DFT results

At the GGA-PBE level, Nb5Cu4Si4 (space group I4/m) shows a magnetic moment of 0.00 μB/formula unit.